According to r²SCAN, Br₅ClCsLiSn (P1) (remark: doubtful) has a harmonic average of the effective mass of holes over crystal directions of 2.167 m₀.

At the AM05 level, LaNbO₆Sr₂ (C2/m) shows a harmonic average of the effective mass of holes over crystal directions of 3.008 m₀.

According to TASK, ordered Ga₀.₁₂₅Al₀.₈₇₅P₀.₂₅As₀.₇₅ (Pm) has a harmonic average of the effective mass of holes over crystal directions of 0.315 m₀.

According to PBEsol, ordered Cd₀.₅Mg₀.₅S₀.₂₅Te₀.₅Se₀.₂₅ (Amm2) has a harmonic average of the effective mass of holes over crystal directions of 0.303 m₀, an arithmetic mean of the Voigt and Reuss shear moduli of 14.08 GPa, a polycrystalline Young's modulus (Hill) of 38.24 GPa, an ω_max(Γ) of the simulation cell of 302.0 cm-1, a ΔE_mix vs. Amm2 Cd₂Mg₂SSe₃ and Amm2 Cd₂Mg₂STe₃ of 3.651 meV atom⁻¹ and a Voigt-Reuss-Hill Poisson ratio ν_VRH of 0.358.

At the BEEF-vdW level, Li₄Nb₄O₇S (Cm) (biaxial ε∥ = +0.75%, (001) plane) shows a harmonic average of the effective mass of holes over crystal directions of 0.753 m₀.

According to TASK, Zn6Te5S (Cm) has a harmonic average of the effective mass of holes over crystal directions of 0.353 m₀.

At the r²SCAN level, ordered LiMg₀.₅Zn₀.₅N (R3m) shows a harmonic average of the effective mass of holes over crystal directions of 0.513 m₀.

According to HSE12, ordered Zr₀.₇₅Ti₀.₂₅Se₂ (P4̄3m) (remark: doubtful) has a harmonic average of the effective mass of holes over crystal directions of 0.575 m₀.

According to HSE06, Ag₃PS₄ (I4̄2m) (remark: doubtful) has a harmonic average of the effective mass of holes over crystal directions of 0.743 m₀.

According to PBEsol, AuPSr₂ (Fm3̄m) has a harmonic average of the effective mass of holes over crystal directions of 0.152 m₀, an arithmetic mean of the Voigt and Reuss shear moduli of 30.69 GPa, a polycrystalline Young's modulus (Hill) of 76.64 GPa, a second-order elastic constant C11 of 108.6 GPa and a second-order elastic constant C12 of 21.99 GPa.

According to r2SCAN+D3(BJ), IOSc (C2/m) (biaxial ε∥ = -1%, (100) plane) has a harmonic average of the effective mass of holes over crystal directions of 0.691 m₀, an elastic strain energy of 2.252 meV atom⁻¹ and a direction-averaged in-plane stress σip (positive for tension) of -1.652 GPa.

At the PBEsol+D3(BJ) level, ordered Mg₀.₂₅Zn₀.₇₅Se₀.₇₅Te₀.₂₅ (Amm2) shows a harmonic average of the effective mass of holes over crystal directions of 0.236 m₀.

According to r2SCAN+D3(BJ), SSiTe (Ima2) has a harmonic average of the effective mass of holes over crystal directions of 0.991 m₀ and an ω_max(Γ) of the simulation cell of 558.8 cm-1.

At the PBEsol level, ClFNa (I4/mmm) (biaxial ε∥ = -0.8%, (110) plane) shows a harmonic average of the effective mass of holes over crystal directions of 1.722 m₀, an elastic strain energy of 0.580 meV atom⁻¹ and a direction-averaged in-plane stress σip (positive for tension) of -0.484 GPa.

According to r2SCAN+D3(BJ)-ATM, ordered Ga₀.₂Al₀.₈N (Imm2) (remark: doubtful) has a harmonic average of the effective mass of holes over crystal directions of 0.892 m₀.

At the MS0 level, LuScH2Br4 (P-6m2) (1 + 1 superlattice) shows a harmonic average of the effective mass of holes over crystal directions of 1.528 m₀.

At the rVV10 level, ordered Mg₀.₅Cd₀.₅O (R3m) (remark: doubtful) shows a harmonic average of the effective mass of holes over crystal directions of 0.535 m₀.

At the HSE06 level, ordered Mg₀.₅Cd₀.₅B₂C₂ (P2/m) shows a harmonic average of the effective mass of holes over crystal directions of 0.550 m₀.

According to AM05+SOC, Ra4BiP3H4 (R3m) has a harmonic average of the effective mass of holes over crystal directions of 0.180 m₀.

At the PBEsol level, Pb₆SSe₄Te (P3m1) (under biaxial strain of +2.4% in the (0001) plane, other dimensions fixed) (remark: doubtful: the gap is so narrow that the bands may be inverted) shows a harmonic average of the effective mass of holes over crystal directions of 0.126 m₀.

At the PBEsol level, BaCl₅ILiY (P1) (remark: doubtful) shows a harmonic average of the effective mass of holes over crystal directions of 3.974 m₀.

According to r2SCAN+D4, BiSbSeTe₂ (Cm) has a harmonic average of the effective mass of holes over crystal directions of 0.140 m₀.

According to HSE06, BiCl₂LaO₂ (P4mm) (remark: doubtful) has a harmonic average of the effective mass of holes over crystal directions of 1.466 m₀.

According to PBEsol, Ag₂BaHfS₂Se₂ (C2) has a harmonic average of the effective mass of holes over crystal directions of 0.333 m₀, an ω_max(Γ) of the simulation cell of 349.8 cm-1 and a ΔE_mix vs. I222 BaAg₂HfSe₄ and I222 BaAg₂HfS₄ of 4.227 meV atom⁻¹.